First-principles data

We ran r2SCAN+U on iron titanium oxide (Fe₂Ti₃O₈) (No. 96) and found that its bulk modulus is 127 GPa.
When the Sc-Ir-Cu compound Sc₈IrCu₂ (No. 12) is calculated with r2SCAN, the nearest neighbours (Sc–Cu) is 2.55 Å and the nearest neighbours (Sc–Ir) is 2.71 Å.
When Pt(001) on ZrO2(−111) (baddeleyite structure) is calculated with r2SCAN+rVV10 (remark: this method failed a lab check: a work of adhesion's change between two substrates), the work of separation is 1.39 J/m², the work of adhesion (at most twice the metal's surface energy) is 1.39 J/m² and the contact angle is 116 degrees.
When PbCuAsO₄ (No. 2) is calculated with r2SCAN shifted to the HSE06 gap, the refractive index at long wavelengths is 2.02, the electronic permittivity is 4.07, the refractive index at 589 nm is 2.08, the birefringence at long wavelengths is 0.082, the birefringence at 589 nm is 0.107 and the Abbe number is 20.
We ran r2SCAN+rVV10 on thallium calcium neptunium sulfide (Tl₂CaNpS₄) (No. 10) and found that its distance to the next valence band of its spin is 0.29 eV.
When B3 AlP is calculated with vdW-DF3-opt2, the net moment is 0.00 μB/atom.
When a Cl-for-O substitution in ilmenite-type ZnTiO₃ (No. 148) is calculated with r2SCAN with HSE06 band edges (remark: further charges may be stable), the unpaired electrons (charge +1) is 0.00 and the unpaired electrons (charge 0) is 1.
When KMnSe2 (I-4m2) is calculated with r2SCAN+SOC, the density of states within about 0.2 eV of the Fermi level is 0.394 states/eV per atom, the largest spin moment on one atom is 4.055 μB and the largest orbital moment on one atom, in size is 0.024 μB.
We ran r2SCAN+U on TiW2O6 (Cmmm) and found that its calculated least direct gap is 0.10 eV.
When the (010) surface of barium titanium selenide (Ba₂TiSe₄) (No. 11) (outermost layer Se, subsurface Ba₂TiSe₂, from the bulk band edges) is calculated with r2SCAN+rVV10, the surface electron affinity is 3.70 eV.
When the Ta-W-Pd compound TaWPd₆ (No. 25) is calculated with r2SCAN, the colour CIELAB (L*) is 80, the colour CIELAB (a*) is -1, the colour CIELAB (b*) is 0.00 and the colour CIELAB (C*) is 1.
We ran r2SCAN+rVV10 on indium gallium telluride (InGa₄Te₇) (No. 31) and found that its energy above hull is 77 meV/atom, its cohesive energy is 3.01 eV/atom, its density is 5.35 g/cm³ and its formation energy with spin-orbit coupling is -0.314 eV/atom.
When the Ti-Nb-Pd compound Ti₄Nb₃Pd (No. 47) is calculated with r2SCAN, the elastic constant (C44) is 26.3 GPa, the elastic constant (C55) is 34.9 GPa and the elastic constant (C66) is 13.5 GPa.
We ran Boltzmann equation in the hybrid HSE06, with Co's mass set to 27 on CaFe2O4-type CaCo₂O₄ (temperature: 300, grain: 20, mass of: Co, mass: 27.0) and found that its share of the lattice thermal conductivity that is tunnelling between modes at 300 K by the Boltzmann equation in HSE06, with one element's mass changed is 2.00 %, its share of the heat-carrying phonons' scattering that is by four-phonon collisions at 300 K by the Boltzmann equation in HSE06, with one element's mass changed is 4.0 %, its free path beyond which half of the heat is carried at 300 K by the Boltzmann equation in HSE06, with one element's mass changed is 42.9 nm, its lattice thermal conductivity along a at 300 K by the Boltzmann equation in HSE06, with one element's mass changed is 19.61 W/(m K), its lattice thermal conductivity along b at 300 K by the Boltzmann equation in HSE06, with one element's mass changed is 57.15 W/(m K) and its lattice thermal conductivity along c at 300 K by the Boltzmann equation in HSE06, with one element's mass changed is 19.56 W/(m K).
When silver ruthenium chloride (Ag₂RuCl₆) (No. 2) is calculated with r2SCAN+rVV10 shifted to the HSE06 gap, the calculated onset above band gap is 0.00 eV, the onset of direct absorption at 10 per μm is 1.39 eV, the direct absorption at 589 nm is 26 per μm and the efficiency of an ideal solar cell 0.5 μm thick by direct absorption is 33.6 %.
When Ba₃Si₂As₄ (No. 15) is calculated with r2SCAN+rVV10 shifted to the HSE06 gap, the refractive index at 589 nm (at 11° from a) is 3.44, the refractive index at 589 nm (along b) is 3.52 and the refractive index at 589 nm (at 44° from c) is 3.58.
We ran r2SCAN on scandium copper silicide (Sc₂CuSi₂) (No. 12) (remark: metallic, and in good metals electrons carry most of the heat) and found that its bulk over shear modulus is 1.53, its longitudinal sound speed is 7.13 km/s, its transverse sound speed is 4.22 km/s, its mean sound speed is 4.67 km/s, its Debye temperature is 546 K and its minimum lattice thermal conductivity is 1.3 W/(m K).
When SnSbAs (No. 44) is calculated with r2SCAN+rVV10, the bulk modulus is 56 GPa.
We ran r2SCAN on Hf₂ZrNiIr₂Al₃ (No. 38) and found that its reflectance (450 nm) is 54 %, its reflectance (550 nm) is 52 %, its reflectance (633 nm) is 51 % and its reflectance (650 nm) is 52 %.
When scandium copper silicide (Sc₂CuSi) (No. 11) is calculated with r2SCAN, the field gradient Vzz (Cu) is 6.33 ×10²¹ V/m², the field gradient's asymmetry (Cu) is 0.19, the quadrupole coupling size (Cu) is 33.7 MHz, the highest NQR line (Cu) is 16.9 MHz, the field gradient Vzz (Si) is 1.04 ×10²¹ V/m² and the field gradient's asymmetry (Si) is 0.23.
When Pnma SrGd2O4(100) on P3121 BiPO4(0001) is calculated with r2SCAN+rVV10, the work of separation is 1.79 J/m², the shortest distance across is 2.11 Å and the interface dipole is -3.04 eV.
We ran r2SCAN on the Sc-Hf-Ir compound ScHfIr₂ (No. 123) and found that its energy of formation is -1.06 eV/atom.
We ran PBEsol on the Ca-Cu-Al compound CaCuAl (No. 187) and found that its density of states within about 0.2 eV of the Fermi level is 0.634 states/eV per atom, its mean Fermi velocity is 6.165 10⁵ m/s, its shear modulus (Hill average) is 22.20 GPa, its Young's modulus (Hill average) is 58.22 GPa, its Drude plasma energy (mean over directions) is 6.181 eV and its Drude plasma energy (in the basal plane) is 6.354 eV.
When lithium rhodium protactinium sulfide (Li₃Rh₂PaS₆) (No. 12) is calculated with r2SCAN, the states at Fermi level with spin-orbit coupling is 0.23 per eV per atom.